According to r²SCAN+rVV10 shifted to the HSE06 gap, triclinic C₁₂H₁₄N₂O₁₀U (P1̄, triclinic) has an onset of direct absorption at 1 per μm of 3.80 eV, a computed onset above band gap of 0.02 eV, an onset of direct absorption at 10 per μm of 4.44 eV, a direct absorption at 589 nm of 0.00 per μm and an efficiency of an ideal solar cell 0.5 μm thick by direct absorption of 0.2 %.
At the r²SCAN shifted to the HSE06 gap level, orthorhombic strontium aluminum oxide Sr₂Al₆O₁₁ (Pnnm, orthorhombic) shows an onset of direct absorption at 1 per μm of 6.47 eV, a computed onset above band gap of 0.53 eV, an onset of direct absorption at 10 per μm of 7.54 eV, a direct absorption at 589 nm of 0.00 per μm and an efficiency of an ideal solar cell 0.5 μm thick by direct absorption of 0.0 %.
At the r²SCAN+U shifted to the HSE06 gap level, trigonal rubidium strontium uranium bromide RbSrUBr₆ (P3̄1c, trigonal) shows an onset of direct absorption at 1 per μm of 3.30 eV, a computed onset above band gap of 0.01 eV, an onset of direct absorption at 10 per μm of 3.59 eV, a direct absorption at 589 nm of 0.00 per μm and an efficiency of an ideal solar cell 0.5 μm thick by direct absorption of 1.8 %.
According to r²SCAN+U shifted to the HSE06 gap, Y2FeAlO6 (P21/c) has an onset of direct absorption at 1 per μm of 3.96 eV, a computed onset above band gap of 0.13 eV, an onset of direct absorption at 10 per μm of 4.13 eV, a direct absorption at 589 nm of 0.00 per μm and an efficiency of an ideal solar cell 0.5 μm thick by direct absorption of 0.1 %.
According to r²SCAN shifted to the HSE06 gap+SOC, PbGaF5 (C2/c) has an onset of direct absorption at 1 per μm of 6.11 eV, a computed onset above band gap of 0.20 eV, an onset of direct absorption at 10 per μm of 6.24 eV, a direct absorption at 589 nm of 0.00 per μm and an efficiency of an ideal solar cell 0.5 μm thick by direct absorption of 0.0 %.
At the r²SCAN+U shifted to the HSE06 gap level, tetragonal chromium niobium oxide CrNbO₄ (I4₁md, tetragonal) shows an onset of direct absorption at 1 per μm of 3.81 eV, a computed onset above band gap of 0.23 eV, an onset of direct absorption at 10 per μm of 4.00 eV, a direct absorption at 589 nm of 0.00 per μm and an efficiency of an ideal solar cell 0.5 μm thick by direct absorption of 0.3 %.
At the r²SCAN+U shifted to the HSE06 gap level, TiP3O9 (Cc) shows an onset of direct absorption at 1 per μm of 3.27 eV, a computed onset above band gap of 0.22 eV, an onset of direct absorption at 10 per μm of 6.45 eV, a direct absorption at 589 nm of 0.00 per μm and an efficiency of an ideal solar cell 0.5 μm thick by direct absorption of 0.9 %.
According to r²SCAN shifted to the HSE06 gap, Zn2GeSiN4 (I-42m) has an onset of direct absorption at 1 per μm of 3.31 eV, a computed onset above band gap of 0.09 eV, an onset of direct absorption at 10 per μm of 4.92 eV, a direct absorption at 589 nm of 0.00 per μm and an efficiency of an ideal solar cell 0.5 μm thick by direct absorption of 2.0 %.